Computed values

r2SCAN+rVV10 run on Ima2 Ca2Al2O5(110) on P42/mnm SnO2(100) finished: W_sep = 1.39 J/m^2, minimum interfacial distance = 1.77 angstrom, interfacial dipole = -2.21 eV
r2SCAN+rVV10 run on Ia-3 Y2O3(110) on F-43m ZnTe(110) finished: W_sep = 0.513 J/m^2, minimum interfacial distance = 1.91 angstrom, interfacial dipole = -1.09 eV
r2SCAN+rVV10 run on Pm-3m ThTe(110) on I4/mcm CuAl2(110) finished: W_sep = 1.75 J/m^2, minimum interfacial distance = 2.77 angstrom, work function difference (ThTe minus CuAl2) = -1.86 eV
r2SCAN+rVV10 run on I4/mmm Ca2ZnN2(001) on P4/ncc Sr3SiO5(100) finished: W_sep = 0.847 J/m^2, minimum interfacial distance = 2.31 angstrom, interfacial dipole = 0.125 eV
r2SCAN+rVV10 run on Fm-3m MnSe (100)/P-4m2 CdZnTe2 (100) [zincblende (110)] interface finished: W_sep = 0.299 J/m^2, minimum interfacial distance = 2.94 angstrom, interfacial dipole = -0.126 eV
r2SCAN+rVV10 run on P3121 BaZnO2 (01-12)/F-43m GaAs (110) interface finished: W_sep = 1.35 J/m^2, minimum interfacial distance = 1.91 angstrom, interfacial dipole = -0.966 eV
r2SCAN+rVV10 run on P4mm BaTiO3 (110)/Fm-3m CaF2 (110) interface finished: W_sep = 1.14 J/m^2, minimum interfacial distance = 2.24 angstrom, interfacial dipole = 1.42 eV
r2SCAN+rVV10 run on R-3m RbYS2(0001) on R-3m Bi2Se3(0001) finished: W_sep = 0.29 J/m^2, minimum interfacial distance = 3.66 angstrom
r2SCAN+rVV10 run on Fm-3m LiI (100)/P-4m2 InGaAs2 (001) [zincblende (100)] interface, fit 2 finished: W_sep = 0.506 J/m^2, minimum interfacial distance = 2.80 angstrom, interfacial dipole = -0.388 eV
r2SCAN+rVV10 run on P42/mnm MnF2 (110)/Fddd RuAl2 (111) interface finished: W_sep = 1.09 J/m^2, minimum interfacial distance = 1.79 angstrom, interfacial dipole = 0.314 eV
r2SCAN+rVV10 run on Ca (111)/W2C (111) interface finished: W_sep = 2.43 J/m^2, Wad (capped at 2γ_metal) = 1.12 J/m^2, wetting angle θ = 0 degrees, interfacial separation = 1.81 angstrom
r2SCAN+rVV10 run on Fm-3m Pt (110)/P31c Ge3N4 (10-10) interface (remark: this method failed a lab check: work of separation) finished: W_sep = 2.81 J/m^2
r2SCAN+rVV10 run on P6/mmm YCu5 (11-21)/F-43m CdTe (110) interface (remark: this method failed a lab check: work of separation) finished: W_sep = 1.43 J/m^2
r2SCAN+rVV10 run on Fm-3m PbSe (100)/I-42m Ag2BaGeS4 (001) interface finished: W_sep = 0.39 J/m^2, minimum interfacial distance = 2.95 angstrom, interfacial dipole = -0.34 eV
r2SCAN+rVV10 run on In (101)/YAlO3 (100) interface (remark: this method failed a lab check: a work of adhesion's change between two substrates) finished: W_sep = 0.750 J/m^2, Wad (capped at 2γ_metal) = 0.747 J/m^2, wetting angle θ = 63.6 degrees
r2SCAN+rVV10 run on Fm-3m HoAs (100)/Fm-3m Pt (100) interface finished: W_sep = 3.23 J/m^2, minimum interfacial distance = 2.41 angstrom, work function difference (HoAs minus Pt) = -1.74 eV